Ba₂Sr₆Ir in Fm3̄m was studied in DFT-r2SCAN, where its calculated band gap equals 0.0 eV. Within DFT-HSE06, Ti₃NbC₂N₂ in P4mm (on the lattice of Ti3VC2N2) is found to have a calculated band gap of 0.0 eV. Within r2SCAN+rVV10, C8H20I4N2O2Pb in C2/c is found to have a calculated band gap of 2.2 eV. SbC₂N₂F₅ in Cmcm was studied in G0W0 with spin-orbit coupling, where its calculated band gap equals 9.6 eV. Within r2SCAN+rVV10, NiIrGe₂ in P2₁ is found to have a calculated band gap of 0.0 eV. Within DFT-HSE06, the PdAu₂Cu₂Zn₂(001) surface in C2/m (18.8 Å film) is found to have a calculated band gap of 0.0 eV. Ba₃CaBi₆Se₁₃ in P2₁/m was studied in r2SCAN+rVV10, where its calculated band gap equals 0.7 eV. CsAgYCl5 in C2/c was studied in r2SCAN+rVV10, where its calculated band gap equals 3.8 eV. Ra2AgIO6 in Fm-3m was studied in DFT-HSE06, where its calculated band gap equals 1.8 eV. Ca3Pd2Ag2 in Cmmm was studied in DFT-r2SCAN, where its calculated band gap equals 0.0 eV. Within r2SCAN+rVV10, As₃TeSe₂ in P3̄m1 is found to have a calculated band gap of 0.0 eV. La₅NS₄ in R3̄m was studied in DFT-HSE06, where its calculated band gap equals 0.0 eV.